DFT results

Crystal; Symmetry; Case; Functional; Single-grain lattice thermal conductivity κl (a axis, 100 nm grain) [W/mK]; b-axis lattice thermal conductivity of a single 100 nm grain [W/mK]; Single-grain lattice thermal conductivity κl (c axis, 100 nm grain) [W/mK]
Ba3B2S6; C2/c; at 300 K; r2SCAN+rVV10; 1.5; 1.2; 1.0
CaZnCoF6; P-31c; at 300 K; r2SCAN+U; 4.3; 4.3; 3.2
triclinic SrFe2(P2O7)2; #2; at T = 300 K; r2SCAN+U; 2.3; 2.5; 1.8
AuInTe2; I-42m; at 300 K; r2SCAN+rVV10; 1.8; 1.8; 0.41